First-principles data

Task: estimate the GGA-PBEsol result for W6Ti (C2/m).
Answer: cell volume 219.0 Å³, number of formula units Z 2 and volume per atom 15.64 Å³

Q: What does PET-OMAD-S (machine-learned potential) give for In2B2PSb3 (P-4m2)?
A: The cell volume is 185.8 Å³, the number of formula units Z is 1 and the volume per atom is 23.23 Å³.

Q: What does r²SCAN give for Ga12TcDy4 (Im-3m)?
A: The cell volume is 628.0 Å³ and the number of atoms in the cell is 34.

Q: What does r2SCAN+rVV10 give for CsAgIn2Br8 (P-3)?
A: The cell volume is 403.1 Å³, the number of formula units Z is 1 and the volume per atom is 33.59 Å³.

Task: estimate the GGA-PBEsol result for RuNi3Si8 (Cmmm).
Answer: cell volume (Z = 2) 323.0 Å³ and volume per atom 13.46 Å³

Task: estimate the r²SCAN result for LaPSe (Pnma).
Answer: cell volume 292.5 Å³ and number of formula units Z 4

Q: What does GGA-PBEsol give for Rh6TaW (P-6m2)?
A: The cell volume is 112.2 Å³ and the number of atoms in the cell is 8.

Q: What does PET-MAD-S 1.6 (machine-learned potential) give for PbIr (P63/mmc)?
A: The cell volume is 84.54 Å³ and the number of atoms in the cell is 4.

Task: estimate the r2SCAN+rVV10 result for PbZrSr2O6 (P4mm).
Answer: cell volume (Z = 1) 146.2 Å³

Task: estimate the GGA-PBEsol result for 4H-Ag (P63/mmc).
Answer: cell volume (4 atoms) 66.65 Å³ and volume per atom 16.66 Å³

Task: estimate the r2SCAN+U result for Cu3NiO6 (Ibca).
Answer: cell volume (80 atoms) 776.0 Å³

Task: estimate the r2SCAN+rVV10 result for CsI2Br (Pnma).
Answer: cell volume (16 atoms) 680.6 Å³

Q: What does r²SCAN give for wurtz-stannite HgCu2SiSe4?
A: The cell volume is 360.5 Å³ and the number of formula units Z is 2.

Task: estimate the GGA-PBEsol result for SnLi4S4 (I222).
Answer: cell volume (18 atoms) 360.5 Å³ and volume per atom 20.03 Å³

Task: estimate the GGA-PBEsol result for MoTi4C4 (I4/m).
Answer: cell volume (18 atoms) 196.2 Å³ and volume per atom 10.90 Å³

Task: estimate the r2SCAN+rVV10 result for Hg2SO4 (P2/c).
Answer: cell volume (14 atoms) 229.3 Å³

Task: estimate the GGA-PBEsol result for In4Ga2AsP2Sb3 (P1).
Answer: cell volume (12 atoms) 337.3 Å³

Q: What does MACE-MPA-0 (machine-learned potential) give for CdZrO3 (Pm-3m)?
A: The cell volume is 71.68 Å³ and the number of atoms in the cell is 5.

Task: estimate the r²SCAN result for Ti2ZrBa3O9 (P-3m1).
Answer: cell volume (Z = 1) 201.0 Å³

Task: estimate the GGA-PBEsol result for Cs2SeS2 (Cmc21).
Answer: cell volume 664.6 Å³ and number of atoms in the cell 20

Q: What does LAK give for LiGaS2 (Pna21)?
A: The cell volume (16 atoms) is 326.7 Å³ and the volume per atom is 20.42 Å³.

Task: estimate the GGA-PBEsol result for Mn3CoSi (P213).
Answer: cell volume 217.0 Å³, number of formula units Z 4 and volume per atom 10.85 Å³

Task: estimate the PET-OMAD-S (machine-learned potential) result for tetragonal SnP.
Answer: cell volume (4 atoms) 86.33 Å³ and volume per atom 21.58 Å³

Q: What does r2SCAN0+SOC give for Pb7Se5Te2 (R-3m)?
A: The cell volume (hexagonal axes, 42 atoms) is 1278 Å³ and the volume per atom is 30.42 Å³.